Calculations on amorphous Sb39Ge5Se56 with r2SCAN+rVV10 (remark: a learned potential made the glass) yield an electronic dielectric constant of 11.4 and a static dielectric constant of 29.6. With DFT (r2SCAN), we obtain for Ti₂TaPb (space group P4/mmm) a nearest neighbours (Ti–Ta) of 2.83 Å and a nearest neighbours (Ti–Pb) of 2.97 Å. With DFT (r2SCAN), we obtain for Bi4V2O11 (space group P-1) a formation energy of -1.9 eV/atom. With DFT (r2SCAN), we obtain for Ca₅Pd (space group Pmma) a colour CIELAB (L*) of 86, a colour CIELAB (a*) of -2, a colour CIELAB (b*) of 14 and a colour CIELAB (C*) of 14. With DFT (r2SCAN), we obtain for Mg₂MoO₄(SeO₃) (space group P2₁) (at 300 K) a lattice thermal conductivity of 2.1 W/(m K), an isotopically pure lattice thermal conductivity of 2.1 W/(m K), a lattice thermal conductivity in 100 nm grains of 1.6 W/(m K), a lattice thermal diffusivity of 0.94 mm²/s, an isochoric heat capacity of 2.20 MJ/(m³ K) and a heat capacity weighted anharmonic linewidth percent of frequency of 3.2. With DFT (PBEsol), we obtain for Sc₂Fe₃Si (space group P6₃/mmc) a phonon-limited resistivity at 300 K of 66 μΩ cm. With DFT (r2SCAN), we obtain for VPd₅Al (space group P4/mmm) a resistivity times mean free path along worst axis of 38.7 ×10⁻¹⁶ Ω m². With DFT (r2SCAN), we obtain for Mg₃Zn₁₁ (space group Immm) a plasma frequency of 7.55 eV, a rms Fermi velocity of 11.5 ×10⁵ m/s, a resistivity times mean free path of 10.3 ×10⁻¹⁶ Ω m², a lowest plasma frequency of 7.31 eV, a highest plasma frequency of 7.83 eV and a resistivity times mean free path along best axis of 9.43 ×10⁻¹⁶ Ω m². With DFT (r2SCAN), we obtain for CuPtSbS₃ (space group P2₁2₁2₁) a quadrupole coupling size (Sb) of 280 MHz and a highest NQR line (Sb) of 80.4 MHz. Calculations on C49 ZrSi₂(010) deposited on tetragonal ZrSiSe(001) with r2SCAN+rVV10 yield a work of separation of 2.35 J/m², a shortest distance across of 2.79 Å and a contact potential of -1.46 eV. Calculations on tetragonal Mo₅Ge₃(100) deposited on tetragonal Ba₄As₂O(001) with r2SCAN+rVV10 (remark: this method failed a lab check: work of separation) yield a work of separation of 1.25 J/m². With r2SCAN+rVV10, we obtain for Cs₂Pd₂NpTe₄ (space group C2/m) a band centre from the Fermi level (filled shells, Np 5f) of -0.86 eV, an electrons per atom (filled shells, Te 5s) of 1.7, a band centre from the Fermi level (filled shells, Te 5s) of -11.06 eV, an electrons per atom (filled shells, Te 5p) of 4.5 and a band centre from the Fermi level (filled shells, Te 5p) of -2.53 eV. Calculations on Ti3AsN (space group Cmcm) with DFT (r2SCAN) (remark: metallic, and in good metals electrons carry most of the heat) yield an electronic thermal conductivity by Wiedemann Franz at 300 K of 16 W/(m K), a bulk over shear modulus of 1.78, a longitudinal sound speed of 7.46 km/s, a transverse sound speed of 4.23 km/s, a mean sound speed of 4.70 km/s, a Debye temperature of 591 K and a minimum lattice thermal conductivity of 1.6 W/(m K). With DFT (PBEsol), we obtain for In4GaSb5 (space group Imm2) (+2.4% biaxial strain in the (001) plane, other dimensions held) (remark: without LO-TO splitting) a highest zone-center phonon frequency of 187 cm-1. Calculations on Sc₄Cu₃Au (space group Pmmm) with DFT (r2SCAN) yield an absorption of a small sphere in water (400 to 700 nm) of 27 μm²/μm³ and an absorption of a small sphere in water (700 to 1350 nm) of 8.8 μm²/μm³. Calculations on Li₃Lu₂ScS₆ (space group P3̄1m) with DFT (r2SCAN) yield a calculated smallest direct gap of 2.840 eV. With r2SCAN+rVV10, we obtain for RbNaS (space group P4/nmm) a bulk over shear modulus of 2.01, a longitudinal sound speed of 3.91 km/s, a transverse sound speed of 2.14 km/s, a mean sound speed of 2.39 km/s, a Debye temperature of 236 K and a minimum lattice thermal conductivity of 0.50 W/(m K). Calculations on CrNi₃As₄ (space group P2/m) with DFT (r2SCAN) yield a formation energy of -0.3 eV/atom. Calculations on Si2BAs (space group I-42d) with DFT (r2SCAN) yield a rms displacement along one axis at 0 K (Si) of 0.045 Å, a rms displacement along one axis at 0 K (B) of 0.055 Å and a rms displacement along one axis at 0 K (As) of 0.036 Å. With revTPSS, we obtain for C₂₄H₁₄N₂O₂Te₂ (space group P2₁/c) (remark: doubtful: it includes the strain energy of another functional's geometry) a formation energy of 0.0 eV/atom. With DFT (r2SCAN), we obtain for Sr₂RhPuO₆ (space group P2₁/c) a mean electron effective mass of 8.20 m_e. Calculations on Sc₄AlSnN₂ (space group P6̄m2) with DFT (r2SCAN) yield an electrons per atom (filled shells, Sc 3d) of 1.7, a band centre from the Fermi level (filled shells, Sc 3d) of -2.45 eV, an electrons per atom (filled shells, Al 3p) of 2.4, a band centre from the Fermi level (filled shells, Al 3p) of -1.91 eV, an electrons per atom (filled shells, Sn 5s) of 1.5 and a band centre from the Fermi level (filled shells, Sn 5s) of -7.48 eV. Calculations on Cu₂GeTeS₂ (space group Imm2) with Boltzmann equation in r2SCAN yield a share of the lattice thermal conductivity that is tunnelling between modes at 300 K by the Boltzmann equation in r2SCAN of 1.49 %, a ratio of the best direction's lattice thermal conductivity to the worst's at 300 K by the Boltzmann equation in r2SCAN of 1.39, a lattice thermal conductivity in its worst direction at 300 K by the Boltzmann equation in r2SCAN of 5.08 W/(m K), a mean width of the phonons, as a share of their frequency, in r2SCAN at 300 K of 2.6 % and a mean lattice thermal conductivity in r2SCAN at 300 K of 5.81 W/(m K). With DFT (r2SCAN), we obtain for Ga₄P₃As (space group P3m1) (+1% biaxial strain in the (11-20) plane, other dimensions held) a static dielectric constant of 12.